Computed values

PBE run on ThBeSi (P63/mmc) finished: cell volume = 113.8 Å³, number of atoms in the cell = 6, volume per atom = 18.96 Å³
r2SCAN run on TaVFe (Imma) finished: volume of the conventional unit cell = 168.5 Å³, number of atoms in the cell = 12, volume per atom = 14.04 Å³
rVV10 run on Ca3Tl3Se2SCl3 (Cm) finished: cell volume (Z = 2) = 701.6 Å³
r2SCAN run on monoclinic Ag₂Sn₅ (C2/m) finished: unit cell volume = 341.0 Å³, number of atoms in the cell = 14, volume per atom = 24.36 Å³
r2SCAN run on orthorhombic CsSi (Cmcm) finished: unit-cell volume = 306.3 Å³, number of atoms in the cell = 8
r2SCAN run on PbIn2O5 (Cmcm) finished: unit cell volume = 479.0 Å³, number of atoms in the cell = 32
r2SCAN run on tetragonal ScPt₂Hg (P4/mmm) finished: unit cell volume (4 atoms) = 69.64 Å³
r²SCAN+SOC run on cubic Ti₆PtAl (Pm3̄) finished: volume of the unit cell = 129.5 Å³, number of atoms in the cell = 8
r2SCAN run on orthorhombic Sr₂PtSb₂ (Cmc2₁) finished: volume of the unit cell = 609.8 Å³, number of formula units Z = 4, volume per atom = 30.49 Å³
WC run on antifluorite K₂O finished: unit cell volume = 254.6 Å³, number of atoms in the cell = 12
WC run on rhombohedral RbLiNb₂O₆ (R3) finished: cell volume V (hexagonal axes) = 485.1 Å³, number of atoms in the cell = 30
r²SCAN+rVV10 run on tetragonal Na₂Ca₃Co₈Ge₈ (I4/mmm) finished: unit-cell volume = 681.7 Å³, number of formula units Z = 2
rVV10 run on C7H9NO6S (P-1) finished: volume of the conventional unit cell (48 atoms) = 452.6 Å³
r2SCAN run on trigonal Ca₂YP₂ (P3̄m1) finished: unit cell volume (5 atoms) = 149.1 Å³
GFN1-xTB (tight binding) run on wurtzite AlAs finished: volume of the conventional unit cell (4 atoms) = 86.75 Å³
r2SCAN run on orthorhombic Mg₃Au₂In (Pmc2₁) finished: conventional cell volume (Z = 2) = 235.0 Å³